DFT results

Task: estimate the r2SCAN result for CuAlTeS (I212121) (at 300 K).
Answer: cubic-to-harmonic force ratio in percent at classical thermal displacements 20, Γ_4ph as a percentage of Γ_total for heat-carrying phonons 16 and percent of lattice heat conduction due to interband phonon tunneling 3

Task: estimate the HSE06 result for RaTa2O6 (Cmcm, orthorhombic).
Answer: calculated bandgap 4.46 eV